Calculated properties

Sr2Ag2PBi (space group P3m1) / OFR2 / volume of the unit cell: 156.8 Å³ / number of atoms in the cell: 6
W2HoTlO8 (space group C2/c) / DFT (r2SCAN) / volume of the unit cell: 634.6 Å³ / number of formula units Z: 4
GaZn (space group P-6m2) / DFT (PBEsol) / unit cell volume: 32.42 Å³ / number of atoms in the cell: 2
NiBaF6 (space group R-3m) / r2SCAN+U / unit cell volume (hexagonal axes): 323.3 Å³ / number of atoms in the cell: 24
WNbSe5 (space group P21/m) / rev-vdW-DF2 / volume of the conventional unit cell (14 atoms): 304.2 Å³ / volume per atom: 21.73 Å³
HgInAg6Mg4 (space group P2/m) / GAM / unit cell volume (12 atoms): 239.4 Å³
Ni4PdCo2Pt (space group Pmmm) / PET-OMat-S (machine-learned potential) / cell volume (Z = 1): 96.68 Å³
double perovskite WMnBa2O6 / r2SCAN+U / cell volume (Z = 4): 556.0 Å³
Ruddlesden-Popper SnBa2O4 / rigid-ion Morse (force field) / cell volume: 229.1 Å³ / number of atoms in the cell: 14
CuAu4Pd3 (space group C2/m) / DFT (r2SCAN) / conventional cell volume (Z = 2): 253.0 Å³
CrY2S4 (space group Pca21) / DFT (r2SCAN) / unit-cell volume (56 atoms): 1195 Å³ / volume per atom: 21.34 Å³
Si-III / TM / cell volume V (16 atoms): 283.8 Å³ / volume per atom: 17.74 Å³